(0001)-oriented CoNi₂ surface (P-3m1), slab: large / r2SCAN meta-GGA / adsorption energy of H2O by r2SCAN: -0.37 eV
Ca3Cu4Si4 (Immm) / r2SCAN meta-GGA / coherence length without defects in r2SCAN: 4961 nm / London penetration depth without defects in r2SCAN: 51 nm / product of λ and the phonons' mean square energy in r2SCAN: 206 meV² / logarithmic mean energy of the phonons that couple: 18.5 meV
Tl₃USn₂S₆ (C2/m) / r²SCAN+rVV10 / mean Bader basin volume (Tl): 30.0 Å³ / mean Bader basin volume (U): 18.7 Å³ / mean Bader basin volume (Sn): 22.2 Å³ / mean Bader basin volume (S): 27.5 Å³
La₂Ni₃Si₅ (Ibam) / r2SCAN meta-GGA / electrons per atom (filled shells, Si 3p): 2.9 / band centre from the Fermi level (filled shells, Si 3p): -3.84 eV
AgCuGa₂Se₄ (I-4) / r2SCAN meta-GGA / field gradient Vzz (Ag): 1.71 ×10²¹ V/m² / field gradient's asymmetry (Ag): 0.00 / field gradient Vzz (Cu): 1.86 ×10²¹ V/m² / field gradient's asymmetry (Cu): 0.00 / quadrupole coupling size (Cu): 9.89 MHz / highest NQR line (Cu): 4.94 MHz
hexagonal CdSe (11-20)/Al₂TiO₅ (011) interface, fit 2 / r²SCAN+rVV10 / work of separation: 0.273 J/m² / shortest distance across: 2.54 Å / interface dipole: 0.0649 eV
La₅Ag₂Bi (I4/mcm) / r2SCAN meta-GGA / states at the Fermi level: 1.00 per eV per atom
Rb₂AuI (R-3m) / r2SCAN meta-GGA / mean electron mass: 0.52 electron masses